DFT results

Compound, Space group, Functional, Unit-cell volume [Å³], Number of formula units Z, Volume per atom [Å³]
CuNb2S4, P3m1, r2SCAN+rVV10, 124.2, 1, 17.75